Calculated properties

| Formula | Symmetry | System | Theory | Result | expt. |
|---|---|---|---|---|---|
| LaYO₂(O₂) | #8 | at 600 K | DFT (r2SCAN) | cubic anharmonic force as a percentage of the harmonic force at classical thermal displacements 25; four-phonon share of heat-carrying phonon scattering in per cent 9; percentage of lattice thermal conductivity from wave-like tunnelling 9 | - |
| In₂Se₃ (indium sesquiselenide) | #166 | - | HSE06+D3 | calculated lowest direct bandgap 0.94 eV; mass density 6.42 g/cm3; formation energy ΔEcp relative to the most competing phases -21 meV per atom | smallest direct gap 1.16 eV (β, in the basal plane, 300 K, E perpendicular to c, absorption); In2Se3 (phase not stated): density 5.67 g/cm³ (300 K) |